Simulation summary

Calculations on tetragonal YPd₂Ge₂ in I4/mmm with r2SCAN yield a shear modulus G of 39.9 GPa, a Young's modulus E of 108 GPa, a Poisson ratio of 0.35, a crystal density of 8.16 g/cm^3, a bulk modulus under hydrostatic loading of 122 GPa and a Ranganathan–Ostoja-Starzewski anisotropy index of 0.36. Calculations on monoclinic YAgSSe in P2₁ with optPBE-vdW yield a formation energy per atom of -1.39 eV atom⁻¹. With r2SCAN, we obtain for monoclinic SrAg₂GeSe₂S₂ in C2 an elastic constant C44 of 15.9 GPa, an elastic constant C55 of 9.2 GPa, an elastic constant C66 of 18.8 GPa, an elastic constant C15 of 0.8 GPa, an elastic constant C25 of -2.6 GPa and an elastic constant C35 of 2.5 GPa. Calculations on triclinic CuZnGa₃ in P-1 with r2SCAN yield a Re εr at 633 nm wavelength of 11 and an imaginary permittivity ε″ at 633 nm of 15. Calculations on rhombohedral Nd₆TcO₁₂ in R-3 with r²SCAN shifted to the HSE06 gap yield a refractive index perpendicular to the c axis at 589 nm of 2.28 and a refractive index for 589 nm light polarised parallel to the c-axis of 2.23. With r2SCAN, we obtain for orthorhombic CeAuAl in Pnma an Al 3p PDOS per atom integrated over occupied states of 2.3 and an occupied Al 3p band center relative to the Fermi level of -2.34 eV. Calculations on monoclinic AgNiF₅ in C2/c with r²SCAN+U shifted to the HSE06 gap yield a calculated offset of the absorption onset above the band gap of 0.01 eV, an optical absorption edge at 10 μm⁻¹ (direct transitions only) of 1.55 eV, an α_dir(589 nm) of 19 per μm and a maximum theoretical PV efficiency for a 0.5-micrometer-thick absorber (direct absorption only) of 31.9 %. Calculations on Ag4Au8Ga in Pmm2 with r2SCAN yield a Ga 4p PDOS per atom integrated over occupied states of 2.2 and an occupied Ga 4p band center relative to the Fermi level of -3.43 eV.